Q: What does PBEsol give for YAu (1 0 0) [Cmcm, no. 63] (thickness t = 9.2 Å)?
A: The surface energy σ is 1.24 J/m2.

Q: What does r²SCAN give for MnNi2 [Cmcm]?
A: The perceptual lightness L* is 80, the a* (CIELAB colour) is 1, the CIELAB b* is 2 and the metric chroma C*_ab is 2.

Q: What does r²SCAN give for MgAlSi [Pnma, no. 62]?
A: The closest Al–Si contact distance is 2.54 Å and the closest Mg–Si contact distance is 2.78 Å.

Q: What does r²SCAN give for Li₂HgGeF₈ [C2/m, no. 12]?
A: The valence-band hole effective mass at an angle of 9° to a is 1.1 m_e and the hole effective mass at 9° from the c* axis is 1.6 m_e.

Q: What does r2SCAN+rVV10 give for Ba₂Zn₂Bi₃ [Cmcm, no. 63]?
A: The B_0 is 37 GPa.

Q: What does r2SCAN+SOC give for Sr₅Ge₃ [I4/mcm, no. 140] (remark: The undoped crystal's own electrons and holes change the coefficient by 10 μV/K or more up to 10²¹ per cm³ at 300 K, up to 10²¹ at 600 K and up to 10²¹ at 900 K, and the second set's often at heavier doping and lower temperature too. Those values, of which some even have their sign reversed, hang on the overlap, and on giving electrons and holes the same relaxation time. r2SCAN can close a real gap. HSE06 gives these bands no gap)?
A: The electrical conductivity per relaxation time σ/τ of the undoped material at 300 K is 27 ×10¹⁸ per Ω m s, the electrical conductivity per relaxation time σ/τ of the undoped material at 600 K is 29 ×10¹⁸ per Ω m s and the electrical conductivity per relaxation time σ/τ of the undoped material at 900 K is 32 ×10¹⁸ per Ω m s.

Task: estimate the r2SCAN+rVV10 shifted to the HSE06 gap result for FrSb2 [C2/m].
Answer: principal refractive index at 589 nm (22° from a) 3.03, n (λ = 589 nm, E at 38° to c) 3.80 and refractive index at 589 nm for light polarized along b 4.63

Q: What does r²SCAN give for Li2CaI4 [Cmmm]?
A: The conduction-band effective mass is 0.73 m_e.

Q: What does r²SCAN give for MgZr6O12 [R-3]?
A: The occupation n_4d per Zr atom is 1.9, the centre of gravity of the occupied Zr 4d states with respect to the Fermi energy is -6.69 eV, the occupation n_2p per O atom is 5.0 and the centre of gravity of the occupied O 2p states with respect to the Fermi energy is -6.46 eV.

Q: What does r²SCAN give for Ti₄NbPd₃ [P4/mmm, no. 123]?
A: The Ti-3d N(E_F) per eV per Ti atom is 0.97, the Nb-4d N(E_F) per eV per Nb atom is 0.83 and the Pd-4d N(E_F) per eV per Pd atom is 0.20.

Q: What does r2SCAN+rVV10 give for InSiTe₃ [R3̄, no. 148]?
A: The net magnetization is 0.00 μB/atom.

Q: What does PBEsol give for HgZr4N3 [P63/mmc]?
A: The ΔH_f is -1.55 eV per atom.